Crystal  Symmetry  System  Method  Result
Be$_{2}$InSbN$_{4}$  Pmn2$_{1}$  -  r2SCAN, harmonic  ratio of the lowest phonon gap's upper edge to its lower (1 if there is no gap) by r2SCAN 1.3; zero-point energy by r2SCAN 86.1 meV per atom; vibrational entropy at 298 K by r2SCAN 114.4 J/(mol K)
PrCuZn  Pnma  -  r2SCAN, harmonic  ratio of the lowest phonon gap's upper edge to its lower (1 if there is no gap) by r2SCAN 1; zero-point energy by r2SCAN 20.9 meV per atom; vibrational entropy at 298 K by r2SCAN 127.2 J/(mol K)
neodymium(III) nitride (NdN)  P6$_{3}$mc  -  r2SCAN, harmonic  ratio of the lowest phonon gap's upper edge to its lower (1 if there is no gap) by r2SCAN 1.25; zero-point energy by r2SCAN 49.6 meV per atom; vibrational entropy at 298 K by r2SCAN 51.4 J/(mol K)
GdMgNi4  F-43m  -  r2SCAN, harmonic  ratio of the lowest phonon gap's upper edge to its lower (1 if there is no gap) by r2SCAN 1.09; zero-point energy by r2SCAN 33.1 meV per atom; vibrational entropy at 298 K by r2SCAN 188.4 J/(mol K)
Bi$_{2}$MoO$_{6}$  P2$_{1}$  -  r2SCAN+rVV10, harmonic  ratio of the lowest phonon gap's upper edge to its lower (1 if there is no gap) by r2SCAN 1.12; zero-point energy by r2SCAN 58.6 meV per atom; vibrational entropy at 298 K by r2SCAN 231.3 J/(mol K)
calcite-type aluminium orthoborate (AlBO3)  -  -  r2SCAN, harmonic  ratio of the lowest phonon gap's upper edge to its lower (1 if there is no gap) by r2SCAN 1.03; zero-point energy by r2SCAN 114.5 meV per atom; vibrational entropy at 298 K by r2SCAN 45.5 J/(mol K)
Y$_{2}$Sn$_{3}$Sb  Amm2  element: Sn  r2SCAN+rVV10, harmonic  ratio of the lowest phonon gap's upper edge to its lower (1 if there is no gap) by r2SCAN 1; zero-point energy by r2SCAN 21.3 meV per atom; vibrational entropy at 298 K by r2SCAN 250.2 J/(mol K); mean frequency of Sn's vibrations by r2SCAN 103 cm⁻¹; mean force constant of Sn by r2SCAN 82 N/m; root-mean-square displacement of Sn along one axis at 0 K by r2SCAN 0.04 Å
germanium ditelluride (GeTe$_{2}$)  P6$_{3}$mc  -  r2SCAN+D4, harmonic  ratio of the lowest phonon gap's upper edge to its lower (1 if there is no gap) by r2SCAN 1; zero-point energy by r2SCAN 17.8 meV per atom; vibrational entropy at 298 K by r2SCAN 142.8 J/(mol K)
LaNi  Cmcm  -  r2SCAN, harmonic  ratio of the lowest phonon gap's upper edge to its lower (1 if there is no gap) by r2SCAN 1; zero-point energy by r2SCAN 16.4 meV per atom; vibrational entropy at 298 K by r2SCAN 97.2 J/(mol K)
Ba3Zr2O6  I4/mmm  -  r2SCAN, harmonic  ratio of the lowest phonon gap's upper edge to its lower (1 if there is no gap) by r2SCAN 1.11; zero-point energy by r2SCAN 45.0 meV per atom; vibrational entropy at 298 K by r2SCAN 312 J/(mol K)
Ti$_{9}$PbSi$_{2}$C$_{6}$  P-3m1  -  r2SCAN, harmonic  ratio of the lowest phonon gap's upper edge to its lower (1 if there is no gap) by r2SCAN 1.28; zero-point energy by r2SCAN 69.1 meV per atom; vibrational entropy at 298 K by r2SCAN 319 J/(mol K)
Fe$_{4}$Pt  I4/m  -  r2SCAN, harmonic  ratio of the lowest phonon gap's upper edge to its lower (1 if there is no gap) by r2SCAN 1; zero-point energy by r2SCAN 37.3 meV per atom; vibrational entropy at 298 K by r2SCAN 142.5 J/(mol K)
NaCuTiS$_{3}$  Pnma  -  r2SCAN, harmonic  ratio of the lowest phonon gap's upper edge to its lower (1 if there is no gap) by r2SCAN 1; zero-point energy by r2SCAN 37.3 meV per atom; vibrational entropy at 298 K by r2SCAN 179.4 J/(mol K)
ordered In$_{0.75}$Ga$_{0.25}$Sb  P-43m  -  r2SCAN+rVV10, harmonic  ratio of the lowest phonon gap's upper edge to its lower (1 if there is no gap) by r2SCAN 1; zero-point energy by r2SCAN 23.1 meV per atom; vibrational entropy at 298 K by r2SCAN 84.6 J/(mol K)
In$_{2}$SnTe  I-42d  -  r2SCAN, harmonic  ratio of the lowest phonon gap's upper edge to its lower (1 if there is no gap) by r2SCAN 1.07; zero-point energy by r2SCAN 19.6 meV per atom; vibrational entropy at 298 K by r2SCAN 186.0 J/(mol K)
Hf$_{2}$ZnN  P6$_{3}$/mmc  -  r2SCAN, harmonic  ratio of the lowest phonon gap's upper edge to its lower (1 if there is no gap) by r2SCAN 2.06; zero-point energy by r2SCAN 42.0 meV per atom; vibrational entropy at 298 K by r2SCAN 124.0 J/(mol K)
MgHfTiZnAl$_{4}$  Pmm2  -  r2SCAN, harmonic  ratio of the lowest phonon gap's upper edge to its lower (1 if there is no gap) by r2SCAN 1; zero-point energy by r2SCAN 42.7 meV per atom; vibrational entropy at 298 K by r2SCAN 206.4 J/(mol K)
Zr2SnGe3  Pmma  -  r2SCAN, harmonic  ratio of the lowest phonon gap's upper edge to its lower (1 if there is no gap) by r2SCAN 1; zero-point energy by r2SCAN 29.3 meV per atom; vibrational entropy at 298 K by r2SCAN 202.8 J/(mol K)
ScWOs  Cmcm  -  r2SCAN+rVV10, harmonic  ratio of the lowest phonon gap's upper edge to its lower (1 if there is no gap) by r2SCAN 1; zero-point energy by r2SCAN 30.4 meV per atom; vibrational entropy at 298 K by r2SCAN 99.9 J/(mol K)
Ag$_{2}$F$_{5}$  P-1  -  harmonic phonons (r2SCAN, with PBEsol+U's Born charges)  ratio of the lowest phonon gap's upper edge to its lower (1 if there is no gap) by r2SCAN 1.1; zero-point energy by r2SCAN 45.3 meV per atom; vibrational entropy at 298 K by r2SCAN 203.7 J/(mol K); harmonic heat capacity at 298 K by r2SCAN 151.2 J/(mol K)
CaZrSi2O7  C2  element: Ca  r2SCAN, harmonic  ratio of the lowest phonon gap's upper edge to its lower (1 if there is no gap) by r2SCAN 1.03; zero-point energy by r2SCAN 85.8 meV per atom; vibrational entropy at 298 K by r2SCAN 176 J/(mol K); mean frequency of Ca's vibrations by r2SCAN 215 cm⁻¹; mean force constant of Ca by r2SCAN 143 N/m; root-mean-square displacement of Ca along one axis at 0 K by r2SCAN 0.0518 Å
spinel copper thiochromite (CuCr2S4)  -  -  r2SCAN, harmonic  ratio of the lowest phonon gap's upper edge to its lower (1 if there is no gap) by r2SCAN 1.1; zero-point energy by r2SCAN 44.0 meV per atom; vibrational entropy at 298 K by r2SCAN 177.1 J/(mol K)
Zn$_{4}$PdO$_{5}$  P4$_{2}$/mmc  -  r2SCAN, harmonic  ratio of the lowest phonon gap's upper edge to its lower (1 if there is no gap) by r2SCAN 1.34; zero-point energy by r2SCAN 60.4 meV per atom; vibrational entropy at 298 K by r2SCAN 218 J/(mol K)
ZnCoSe$_{2}$  P-4m2  -  harmonic phonons (r2SCAN, with PBEsol+U's Born charges)  ratio of the lowest phonon gap's upper edge to its lower (1 if there is no gap) by r2SCAN 1; zero-point energy by r2SCAN 30.3 meV per atom; vibrational entropy at 298 K by r2SCAN 138.8 J/(mol K); harmonic heat capacity at 298 K by r2SCAN 94.0 J/(mol K)